Cs2Zn(N3)4 (space group #121) was studied in r2SCAN meta-GGA, where its total magnetic moment per formula unit equals 0.00 μB.